{"compound": "SrLaAgTe2S", "space_group": "Cmcm", "system": "electrons", "method": "HSE06+SOC", "Seebeck coefficient (1e+18 cm⁻³ doping, 600 K) [μV K⁻¹]": -517, "Seebeck coefficient (1e+19 cm⁻³ doping, 600 K) [μV K⁻¹]": -321, "Seebeck coefficient (1e+20 cm⁻³ doping, 600 K) [μV K⁻¹]": -145, "Seebeck coefficient (1e+21 cm⁻³ doping, 600 K) [μV K⁻¹]": -48}
{"compound": "Ti2InC MAX phase", "system": "holes", "method": "r²SCAN+SOC", "remark": "The undoped crystal's own electrons and holes change the coefficient by 10 μV/K or more up to 10²¹ per cm³ at 300 K, up to 10²¹ at 600 K and up to 10²¹ at 900 K, and the second set's often at heavier doping and lower temperature too. Those values hang on the overlap, and on giving electrons and holes the same relaxation time. r2SCAN can close a real gap. HSE06 gives these bands no gap", "Seebeck coefficient (1e+18 cm⁻³ doping, 600 K) [μV K⁻¹]": 13, "Seebeck coefficient (1e+19 cm⁻³ doping, 600 K) [μV K⁻¹]": 13, "Seebeck coefficient (1e+20 cm⁻³ doping, 600 K) [μV K⁻¹]": 13, "Seebeck coefficient (1e+21 cm⁻³ doping, 600 K) [μV K⁻¹]": 14}
{"compound": "PbB2O3F2", "space_group": "P31m", "system": "electrons", "method": "HSE06+SOC", "Seebeck coefficient (1e+18 cm⁻³ doping, 600 K) [μV K⁻¹]": -763, "Seebeck coefficient (1e+19 cm⁻³ doping, 600 K) [μV K⁻¹]": -565, "Seebeck coefficient (1e+20 cm⁻³ doping, 600 K) [μV K⁻¹]": -368, "Seebeck coefficient (1e+21 cm⁻³ doping, 600 K) [μV K⁻¹]": -181}
{"compound": "Sc2S3", "space_group": "P-1", "system": "holes", "method": "HSE06+SOC", "Seebeck coefficient (1e+18 cm⁻³ doping, 600 K) [μV K⁻¹]": 608, "Seebeck coefficient (1e+19 cm⁻³ doping, 600 K) [μV K⁻¹]": 411, "Seebeck coefficient (1e+20 cm⁻³ doping, 600 K) [μV K⁻¹]": 225, "Seebeck coefficient (1e+21 cm⁻³ doping, 600 K) [μV K⁻¹]": 82}
{"compound": "2H-YCuO2", "space_group": "P63/mmc", "system": "electrons", "method": "r²SCAN+SOC", "Seebeck coefficient (1e+18 cm⁻³ doping, 600 K) [μV K⁻¹]": -675, "Seebeck coefficient (1e+19 cm⁻³ doping, 600 K) [μV K⁻¹]": -477, "Seebeck coefficient (1e+20 cm⁻³ doping, 600 K) [μV K⁻¹]": -284, "Seebeck coefficient (1e+21 cm⁻³ doping, 600 K) [μV K⁻¹]": -120}
{"compound": "Sr3Hf2TiO9", "space_group": "P-3m1", "system": "electrons", "method": "HSE06+SOC", "Seebeck coefficient (1e+18 cm⁻³ doping, 600 K) [μV K⁻¹]": -682, "Seebeck coefficient (1e+19 cm⁻³ doping, 600 K) [μV K⁻¹]": -485, "Seebeck coefficient (1e+20 cm⁻³ doping, 600 K) [μV K⁻¹]": -293, "Seebeck coefficient (1e+21 cm⁻³ doping, 600 K) [μV K⁻¹]": -131}
{"compound": "RbV3O8", "space_group": "P2_1/m", "system": "electrons", "method": "r²SCAN+SOC", "Seebeck coefficient (1e+18 cm⁻³ doping, 600 K) [μV K⁻¹]": -709, "Seebeck coefficient (1e+19 cm⁻³ doping, 600 K) [μV K⁻¹]": -510, "Seebeck coefficient (1e+20 cm⁻³ doping, 600 K) [μV K⁻¹]": -312, "Seebeck coefficient (1e+21 cm⁻³ doping, 600 K) [μV K⁻¹]": -115}
{"compound": "wolframite-type GaNbO4", "system": "holes", "method": "r²SCAN+SOC", "Seebeck coefficient (1e+18 cm⁻³ doping, 600 K) [μV K⁻¹]": 840, "Seebeck coefficient (1e+19 cm⁻³ doping, 600 K) [μV K⁻¹]": 642, "Seebeck coefficient (1e+20 cm⁻³ doping, 600 K) [μV K⁻¹]": 444, "Seebeck coefficient (1e+21 cm⁻³ doping, 600 K) [μV K⁻¹]": 249}
{"compound": "MgAlO(PO4)", "space_group": "P2_1/c", "system": "electrons", "method": "HSE06+SOC", "Seebeck coefficient (1e+18 cm⁻³ doping, 600 K) [μV K⁻¹]": -492, "Seebeck coefficient (1e+19 cm⁻³ doping, 600 K) [μV K⁻¹]": -296, "Seebeck coefficient (1e+20 cm⁻³ doping, 600 K) [μV K⁻¹]": -123}
{"compound": "AgP2", "space_group": "P2_1/c", "system": "electrons", "method": "HSE06+SOC", "Seebeck coefficient (1e+18 cm⁻³ doping, 600 K) [μV K⁻¹]": -557, "Seebeck coefficient (1e+19 cm⁻³ doping, 600 K) [μV K⁻¹]": -362, "Seebeck coefficient (1e+20 cm⁻³ doping, 600 K) [μV K⁻¹]": -193, "Seebeck coefficient (1e+21 cm⁻³ doping, 600 K) [μV K⁻¹]": -105}
{"compound": "MoNiP2", "space_group": "P63/mmc", "system": "holes", "method": "r²SCAN+SOC", "remark": "The undoped crystal's own electrons and holes change the coefficient by 10 μV/K or more up to 10²¹ per cm³ at 300 K, up to 10²¹ at 600 K and up to 10²¹ at 900 K, and the second set's often at heavier doping and lower temperature too. Those values, of which some even have their sign reversed, hang on the overlap, and on giving electrons and holes the same relaxation time. r2SCAN can close a real gap. HSE06 gives these bands no gap", "Seebeck coefficient (1e+21 cm⁻³ doping, 600 K) [μV K⁻¹]": -1}
{"compound": "Ba2YInTe5", "space_group": "Cmc2_1", "system": "holes", "method": "HSE06+SOC", "Seebeck coefficient (1e+18 cm⁻³ doping, 600 K) [μV K⁻¹]": 559, "Seebeck coefficient (1e+19 cm⁻³ doping, 600 K) [μV K⁻¹]": 364, "Seebeck coefficient (1e+20 cm⁻³ doping, 600 K) [μV K⁻¹]": 183, "Seebeck coefficient (1e+21 cm⁻³ doping, 600 K) [μV K⁻¹]": 46}
{"compound": "half-Heusler TiCoSb", "space_group": "F-43m", "system": "electrons", "method": "HSE06+SOC", "Seebeck coefficient (1e+18 cm⁻³ doping, 600 K) [μV K⁻¹]": -730, "Seebeck coefficient (1e+19 cm⁻³ doping, 600 K) [μV K⁻¹]": -532, "Seebeck coefficient (1e+20 cm⁻³ doping, 600 K) [μV K⁻¹]": -336, "Seebeck coefficient (1e+21 cm⁻³ doping, 600 K) [μV K⁻¹]": -152}
{"compound": "BaGe7P12", "space_group": "R-3", "system": "holes", "method": "HSE06+SOC", "Seebeck coefficient (1e+18 cm⁻³ doping, 600 K) [μV K⁻¹]": 633, "Seebeck coefficient (1e+19 cm⁻³ doping, 600 K) [μV K⁻¹]": 436, "Seebeck coefficient (1e+20 cm⁻³ doping, 600 K) [μV K⁻¹]": 249, "Seebeck coefficient (1e+21 cm⁻³ doping, 600 K) [μV K⁻¹]": 102}
{"compound": "AuAlTe", "space_group": "C2/m", "system": "electrons", "method": "HSE06+SOC", "Seebeck coefficient (1e+18 cm⁻³ doping, 600 K) [μV K⁻¹]": -15, "Seebeck coefficient (1e+19 cm⁻³ doping, 600 K) [μV K⁻¹]": -16, "Seebeck coefficient (1e+20 cm⁻³ doping, 600 K) [μV K⁻¹]": -23, "Seebeck coefficient (1e+21 cm⁻³ doping, 600 K) [μV K⁻¹]": -50}
{"compound": "Sn2Sb2Te5", "space_group": "P-3m1", "system": "holes", "method": "r²SCAN+SOC", "remark": "The undoped crystal's own electrons and holes change the coefficient by 10 μV/K or more up to 10¹⁹ per cm³ at 300 K, up to 10²⁰ at 600 K and up to 10²⁰ at 900 K, and the second set's often at heavier doping and lower temperature too. Those values hang on the overlap, and on giving electrons and holes the same relaxation time. r2SCAN can close a real gap", "Seebeck coefficient (1e+18 cm⁻³ doping, 600 K) [μV K⁻¹]": 77, "Seebeck coefficient (1e+19 cm⁻³ doping, 600 K) [μV K⁻¹]": 84, "Seebeck coefficient (1e+20 cm⁻³ doping, 600 K) [μV K⁻¹]": 101}
{"compound": "MgIn2S4", "space_group": "Fd-3m", "system": "holes", "method": "r²SCAN+SOC", "Seebeck coefficient (1e+18 cm⁻³ doping, 600 K) [μV K⁻¹]": 834, "Seebeck coefficient (1e+19 cm⁻³ doping, 600 K) [μV K⁻¹]": 636, "Seebeck coefficient (1e+20 cm⁻³ doping, 600 K) [μV K⁻¹]": 437, "Seebeck coefficient (1e+21 cm⁻³ doping, 600 K) [μV K⁻¹]": 240}
{"compound": "SrBi2Nb2O9", "space_group": "Cmc21", "system": "electrons", "method": "HSE06+SOC", "Seebeck coefficient (1e+18 cm⁻³ doping, 600 K) [μV K⁻¹]": -628, "Seebeck coefficient (1e+19 cm⁻³ doping, 600 K) [μV K⁻¹]": -430, "Seebeck coefficient (1e+20 cm⁻³ doping, 600 K) [μV K⁻¹]": -234, "Seebeck coefficient (1e+21 cm⁻³ doping, 600 K) [μV K⁻¹]": -67}
{"compound": "MgAl4O7", "space_group": "C2/c", "system": "electrons", "method": "r²SCAN+SOC", "Seebeck coefficient (1e+18 cm⁻³ doping, 600 K) [μV K⁻¹]": -469, "Seebeck coefficient (1e+19 cm⁻³ doping, 600 K) [μV K⁻¹]": -274, "Seebeck coefficient (1e+20 cm⁻³ doping, 600 K) [μV K⁻¹]": -107}
{"compound": "MgHg3S4", "space_group": "P-43m", "system": "electrons", "method": "r²SCAN+SOC", "remark": "The undoped crystal's own electrons and holes change the coefficient by 10 μV/K or more up to 10¹⁸ per cm³ at 900 K, and the second set's often at heavier doping and lower temperature too. Those values hang on the gap, and on giving electrons and holes the same relaxation time. r2SCAN usually makes a gap too narrow. HSE06 gives these bands a gap of 1.36 eV", "Seebeck coefficient (1e+18 cm⁻³ doping, 600 K) [μV K⁻¹]": -312, "Seebeck coefficient (1e+19 cm⁻³ doping, 600 K) [μV K⁻¹]": -140, "Seebeck coefficient (1e+20 cm⁻³ doping, 600 K) [μV K⁻¹]": -47}
{"compound": "BiCuSF2", "space_group": "Cmcm", "system": "electrons", "method": "r²SCAN+SOC", "Seebeck coefficient (1e+18 cm⁻³ doping, 600 K) [μV K⁻¹]": -531, "Seebeck coefficient (1e+19 cm⁻³ doping, 600 K) [μV K⁻¹]": -335, "Seebeck coefficient (1e+20 cm⁻³ doping, 600 K) [μV K⁻¹]": -158, "Seebeck coefficient (1e+21 cm⁻³ doping, 600 K) [μV K⁻¹]": -71}
{"compound": "La2CuS4", "space_group": "P2_1/c", "system": "electrons", "method": "HSE06+SOC", "Seebeck coefficient (1e+18 cm⁻³ doping, 600 K) [μV K⁻¹]": -728, "Seebeck coefficient (1e+19 cm⁻³ doping, 600 K) [μV K⁻¹]": -530, "Seebeck coefficient (1e+20 cm⁻³ doping, 600 K) [μV K⁻¹]": -332, "Seebeck coefficient (1e+21 cm⁻³ doping, 600 K) [μV K⁻¹]": -134}
{"compound": "As2SeS2", "space_group": "R-3m", "system": "electrons", "method": "HSE06+SOC", "Seebeck coefficient (1e+18 cm⁻³ doping, 600 K) [μV K⁻¹]": -543, "Seebeck coefficient (1e+19 cm⁻³ doping, 600 K) [μV K⁻¹]": -349, "Seebeck coefficient (1e+20 cm⁻³ doping, 600 K) [μV K⁻¹]": -182, "Seebeck coefficient (1e+21 cm⁻³ doping, 600 K) [μV K⁻¹]": -115}
{"compound": "BeSnAsP", "space_group": "I212121", "system": "holes", "method": "r²SCAN+SOC", "remark": "The undoped crystal's own electrons and holes change the coefficient by 10 μV/K or more up to 10¹⁸ per cm³ at 900 K, and the second set's often at heavier doping and lower temperature too. Those values hang on the gap, and on giving electrons and holes the same relaxation time. r2SCAN usually makes a gap too narrow. HSE06 gives these bands a gap of 1.33 eV", "Seebeck coefficient (1e+18 cm⁻³ doping, 600 K) [μV K⁻¹]": 521, "Seebeck coefficient (1e+19 cm⁻³ doping, 600 K) [μV K⁻¹]": 332, "Seebeck coefficient (1e+20 cm⁻³ doping, 600 K) [μV K⁻¹]": 178, "Seebeck coefficient (1e+21 cm⁻³ doping, 600 K) [μV K⁻¹]": 73}
{"compound": "MgSiO3", "space_group": "Pbcn", "system": "electrons", "method": "HSE06+SOC", "Seebeck coefficient (1e+18 cm⁻³ doping, 600 K) [μV K⁻¹]": -477, "Seebeck coefficient (1e+19 cm⁻³ doping, 600 K) [μV K⁻¹]": -282, "Seebeck coefficient (1e+20 cm⁻³ doping, 600 K) [μV K⁻¹]": -112}
{"compound": "CaAgSb", "space_group": "Pnma", "system": "electrons", "method": "HSE06+SOC", "Seebeck coefficient (1e+19 cm⁻³ doping, 600 K) [μV K⁻¹]": -368, "Seebeck coefficient (1e+20 cm⁻³ doping, 600 K) [μV K⁻¹]": -198, "Seebeck coefficient (1e+21 cm⁻³ doping, 600 K) [μV K⁻¹]": -71}
{"compound": "BaCaZnTe3", "space_group": "Cmcm", "system": "holes", "method": "HSE06+SOC", "Seebeck coefficient (1e+18 cm⁻³ doping, 600 K) [μV K⁻¹]": 551, "Seebeck coefficient (1e+19 cm⁻³ doping, 600 K) [μV K⁻¹]": 357, "Seebeck coefficient (1e+20 cm⁻³ doping, 600 K) [μV K⁻¹]": 185, "Seebeck coefficient (1e+21 cm⁻³ doping, 600 K) [μV K⁻¹]": 57}
{"compound": "Ge2O3", "space_group": "R-3", "system": "electrons", "method": "r²SCAN+SOC", "Seebeck coefficient (1e+18 cm⁻³ doping, 600 K) [μV K⁻¹]": -745, "Seebeck coefficient (1e+19 cm⁻³ doping, 600 K) [μV K⁻¹]": -547, "Seebeck coefficient (1e+20 cm⁻³ doping, 600 K) [μV K⁻¹]": -348, "Seebeck coefficient (1e+21 cm⁻³ doping, 600 K) [μV K⁻¹]": -152}
{"compound": "GeTeSe", "space_group": "Immm", "system": "holes", "method": "r²SCAN+SOC", "remark": "The undoped crystal's own electrons and holes change the coefficient by 10 μV/K or more up to 10²¹ per cm³ at 300 K, up to 10²¹ at 600 K and up to 10²¹ at 900 K, and the second set's often at heavier doping and lower temperature too. Those values hang on the overlap, and on giving electrons and holes the same relaxation time. r2SCAN can close a real gap", "Seebeck coefficient (1e+18 cm⁻³ doping, 600 K) [μV K⁻¹]": 6, "Seebeck coefficient (1e+19 cm⁻³ doping, 600 K) [μV K⁻¹]": 6, "Seebeck coefficient (1e+20 cm⁻³ doping, 600 K) [μV K⁻¹]": 9, "Seebeck coefficient (1e+21 cm⁻³ doping, 600 K) [μV K⁻¹]": 22}
{"compound": "Bi4SiSe7", "space_group": "P-3m1", "system": "electrons", "method": "r²SCAN+SOC", "remark": "The undoped crystal's own electrons and holes change the coefficient by 10 μV/K or more up to 10¹⁸ per cm³ at 300 K, up to 10¹⁹ at 600 K and up to 10²⁰ at 900 K, and the second set's often at heavier doping and lower temperature too. Those values hang on the gap, and on giving electrons and holes the same relaxation time. r2SCAN usually makes a gap too narrow. HSE06 gives these bands a gap of 0.22 eV", "Seebeck coefficient (1e+18 cm⁻³ doping, 600 K) [μV K⁻¹]": -88, "Seebeck coefficient (1e+19 cm⁻³ doping, 600 K) [μV K⁻¹]": -111, "Seebeck coefficient (1e+20 cm⁻³ doping, 600 K) [μV K⁻¹]": -91}
{"compound": "BiSbTe3", "space_group": "R3m", "system": "electrons", "method": "r²SCAN+SOC", "remark": "The undoped crystal's own electrons and holes change the coefficient by 10 μV/K or more up to 10¹⁹ per cm³ at 300 K, up to 10¹⁹ at 600 K and up to 10²⁰ at 900 K, and the second set's often at heavier doping and lower temperature too. Those values, of which some even have their sign reversed, hang on the gap, and on giving electrons and holes the same relaxation time. r2SCAN usually makes a gap too narrow. HSE06 gives these bands a gap of 0.06 eV", "Seebeck coefficient (1e+18 cm⁻³ doping, 600 K) [μV K⁻¹]": 19, "Seebeck coefficient (1e+19 cm⁻³ doping, 600 K) [μV K⁻¹]": -28, "Seebeck coefficient (1e+20 cm⁻³ doping, 600 K) [μV K⁻¹]": -97, "Seebeck coefficient (1e+21 cm⁻³ doping, 600 K) [μV K⁻¹]": -60}
{"compound": "K2MgF4", "space_group": "I4/mmm", "system": "holes", "method": "HSE06+SOC", "remark": "The holes are so heavy that they may hop rather than move in bands, which the calculation assumes", "Seebeck coefficient (1e+18 cm⁻³ doping, 600 K) [μV K⁻¹]": 888, "Seebeck coefficient (1e+19 cm⁻³ doping, 600 K) [μV K⁻¹]": 689, "Seebeck coefficient (1e+20 cm⁻³ doping, 600 K) [μV K⁻¹]": 492, "Seebeck coefficient (1e+21 cm⁻³ doping, 600 K) [μV K⁻¹]": 299}